Computed values

Formula & Symmetry & Functional & Result \\
\hline
Cs$_2$KSn$_2$Br$_7$ & I4/mmm, #139 & r²SCAN + spin-orbit coupling & valence spin splitting 0.00 meV; valence spin splitting coefficient α 0.00 eV Å; conduction spin splitting 0.00 meV; conduction spin splitting coefficient α 0.00 eV Å \\
CsTlSnSe$_2$ & C2/m, #12 & r²SCAN+rVV10 & field gradient Vzz (Cs) -8.47 ×10²¹ V/m²; field gradient's asymmetry (Cs) 0.24; quadrupole coupling size (Cs) 0.702 MHz; highest NQR line (Cs) 0.150 MHz; field gradient Vzz (Tl) 15.5 ×10²¹ V/m²; field gradient's asymmetry (Tl) 0.94 \\